Calculated properties

1. cubic ScPt(110)/monoclinic In₂Si₂O₇(110): r²SCAN+rVV10 shortest interatomic distance across the interface 1.97 Å, interfacial dipole -0.96 eV
2. hexagonal Zr₂Nb₆Mn₉Si₂ [P6̄m2], spin-paired calculation: DFT (r2SCAN) mass per unit volume 8.02 g/cm³, atomization energy per atom 4.71 eV atom⁻¹, electronic density of states at the Fermi level N(EF) 1.22 per eV per atom
3. rhombohedral Hg₄ZnS₂Te₃ [R3m]: r²SCAN+rVV10 E_f -0.24 eV atom⁻¹
4. tetragonal CsCuC₂ [P4₂/mmc]: DFT (r2SCAN) ∂Eg/∂p -94.1 meV/GPa, calculated ∂Eg/∂(ln V) 1.80 eV, calculated derivative of the smallest direct gap with respect to ln V 1.80 eV, modulus of hydrostatic compression 19.2 GPa